DFT results

r2SCAN+rVV10 gives KCaPSe₄ (P2₁/m, no. 11) a V_zz(K) of 1.06 ×10²¹ V/m², a (V_xx − V_yy)/V_zz at the K site of 0.50, a magnitude of e²qQ/h at the K site of 1.54 MHz, a highest NQR transition frequency for K of 0.801 MHz, a V_zz(Ca) of 1.57 ×10²¹ V/m² and a (V_xx − V_yy)/V_zz at the Ca site of 0.79.
r2SCAN predicts that Sr₃La₃Zn₂RuO₁₂ (Cm, no. 8) (remark: has imaginary modes; without LO-TO splitting) has a highest-frequency Γ mode without LO–TO splitting of 758 cm-1.
r2SCAN+U+rVV10 gives CrVF7 (P21/c) a site magnetic moment (max.) of 2.39 μ_B, a μ_0M_s of 0.00 T and a ferromagnetic stabilization energy relative to the lowest competing magnetic order of -4 meV per magnetic atom.
r2SCAN predicts that FePt3 (Pmmn) has a shortest Pt–Pt bond length of 2.72 Å and a nearest-neighbour Fe–Pt distance of 2.74 Å.
r2SCAN gives Mg₄Rh (I4/m, no. 87) a number of electrons in occupied 4d states per Rh atom of 9.0 and an occupied Rh 4d band center relative to the Fermi level of -2.23 eV.
r2SCAN+rVV10 predicts that Al₂AsSbO₈ (Cmmm, no. 65) has a m_e* of 0.32 m_0.
r2SCAN predicts that Mn4NiIrAs (P4/mmm) has a volume of 15.0 Å3/atom.
PBEsol predicts that Mn₂GaBi₃ (P4̄m2, no. 115) has a lowest optical phonon frequency at Γ (imaginary shown as negative) of 26.61 cm-1.
r2SCAN gives Y₅Pd₄Si₆ (Immm, no. 71) a reflectivity at 450 nm of 46 %, a reflectivity at 550 nm of 46 %, a reflectivity at 633 nm of 45 % and a reflectivity at 650 nm of 46 %.
Measurements on unstrained BaO (NaCl type, Fm-3m) find a smallest direct gap of 3.98 eV (single crystal, 2 K, direct gap at X point). DSH predicts that rock salt barium monoxide (+2.4% biaxial strain in the (001) plane) has a computed smallest direct gap of 4.554 eV.
r2SCAN gives CuNiSe₃ (C2/m, no. 12) an intraband plasma frequency of 2.93 eV, a root-mean-square Fermi velocity of 4.28 ×10⁵ m/s, an interconnect figure of merit ρλ of 25.8 ×10⁻¹⁶ Ω m², a lowest free-carrier plasma energy of 1.96 eV, a largest principal value of ω_p of 3.45 eV and a product of bulk resistivity and mean free path (ρ_0λ) along the optimal axis of 18.3 ×10⁻¹⁶ Ω m².
r2SCAN predicts that ZrFeCo₂ (R3̄m, no. 166) has a bulk resistivity times mean free path along the axis where the product is largest of 17.2 ×10⁻¹⁶ Ω m² and a current spin polarisation P of 36 %.
r2SCAN+U predicts that Li₂Al₂VO₅ (P2/c, no. 13) has a calculated density of 3.91 g cm⁻³ and a ΔE vs. competing phases of 26 meV/atom.
r2SCAN gives Pd₄Te₃Se₂ (C2/m, no. 12) a bare conduction-electron plasma energy E_p of 3.84 eV, a minimum unscreened plasma energy over polarizations of 2.64 eV, a lowest plasmon energy of 18.23 eV, a quasi-static Q_LSPR (−ε_1/ε_2) at 633 nm of 0.92, a solar absorptance α_s (opaque) of 28 % and a daylight transmission at 10 nm thickness of 27 %.
r2SCAN predicts that BaPtSn3 (I4mm) has a V_zz(Ba) of 2.13 ×10²¹ V/m², a (V_xx − V_yy)/V_zz at the Ba site of 0.00, a magnitude of e²qQ/h at the Ba site of 12.2 MHz and a highest NQR transition frequency for Ba of 6.08 MHz.
r2SCAN gives TlAtO₃ (R3m, no. 160) a computed band gap of 2.01 eV.
HSE06 predicts that Ca₃Y₃MnSe₈ (R3̄m, no. 166) has a computed band gap of 0.00 eV.
r2SCAN shifted to the HSE06 gap gives TiP₄O₁₂ (C2/c, no. 15) a b-axis refractive index at 589 nm of 1.70, a refractive index (589 nm, 46° from c) of 1.72 and a refractive index for 589 nm light polarised at an angle of 16° to the a-axis of 1.81.
r2SCAN+SOC gives La₃Co₄Si₄ (I4̄3m, no. 217) an orbital moment μ_L of La for spins parallel to the a axis of -0.002 μ_B and an orbital moment μ_L of Co for spins parallel to the a axis of 0.031 μ_B.
r2SCAN predicts that hexagonal yttrium indium oxide (P6₃cm, no. 185) has a square root of the c-axis mean-square displacement (MSD) of Y at 298 K of 0.068 Å, an rms displacement of Y perpendicular to c at 298 K of 0.063 Å, a square root of the c-axis mean-square displacement (MSD) of In at 298 K of 0.059 Å, an rms displacement of In perpendicular to c at 298 K of 0.068 Å, a square root of the c-axis mean-square displacement (MSD) of O at 298 K of 0.075 Å and an rms displacement of O perpendicular to c at 298 K of 0.078 Å.
r2SCAN predicts that the (001) surface of NbPSe (Immm) (ending in Se over Nb) has an E_vac − E_F of 5.16 eV.
HSE06 predicts that Zr2RuSi2 (Immm) (+1% uniaxial strain along [001]) has a lowest optical phonon frequency at Γ (imaginary shown as negative) of 147.3 cm-1.
r2SCAN with HSE06 band edges predicts that O substituting for P in HgP₂ (P4₃2₁2, no. 96) (site 8b at 0.02 0.02 0.63, in the growth that favours it most) has a formation energy for E_F in the middle of the band gap of 1.97 eV.
r2SCAN+rVV10 gives Cs₂N₂Te (R3̄m, no. 166) a shortest N–N bond length of 1.10 Å, a nearest-neighbour Cs–N distance of 3.36 Å and a nearest-neighbour Cs–Te distance of 3.82 Å.
r2SCAN predicts that amorphous Ta94Hf6 oxide (remark: a learned potential made the glass) has a static relative permittivity of 20.155.
r2SCAN+rVV10 predicts that SrAu₂SnS₄ (I222, no. 23) has an energy above the ground-state hull of 57 meV/atom, a cohesive energy per atom of 3.97 eV atom⁻¹, a calculated density of 6.07 g cm⁻³ and a SOC-corrected formation energy of -0.791 eV atom⁻¹.
HSE06+SOC predicts that holes in Sr₂PdF₆ (Cmce, no. 64) (remark: The holes are so heavy that they may hop rather than move in bands, which the calculation assumes) has a Seebeck coefficient (1e+18 cm⁻³ doping, 600 K) of 813 μV/K, a Seebeck coefficient (1e+19 cm⁻³ doping, 600 K) of 614 μV/K, a Seebeck coefficient (1e+20 cm⁻³ doping, 600 K) of 416 μV/K and a Seebeck coefficient (1e+21 cm⁻³ doping, 600 K) of 212 μV/K.
r2SCAN predicts that NbRu5Si4 (P4/mmm) (remark: without LO-TO splitting) has a highest-frequency Γ mode without LO–TO splitting of 460 cm-1.
HSE06 gives Y₃Ga (Cmmm, no. 65) a computed band gap of 0.00 eV.
r2SCAN+U predicts that Cs₈Cu₆ReF₁₈ (Fm3̄m, no. 225) has a volume of 53.0 Å3/atom.
PBEsol gives a (010) slab of CsPbAs (R3m, no. 160) (6.5 Å film) an E_vac − E_VBM of 3.18 eV.
r2SCAN predicts that CePt₄P₂ (Pnma, no. 62) has a number of electrons in occupied 5d states per Ce atom of 2.2, an occupied Ce 5d band center relative to the Fermi level of -3.69 eV, a number of electrons in occupied 4f states per Ce atom of 1.2, an occupied Ce 4f band center relative to the Fermi level of -0.52 eV, a number of electrons in occupied 5d states per Pt atom of 8.8 and an occupied Pt 5d band center relative to the Fermi level of -3.93 eV.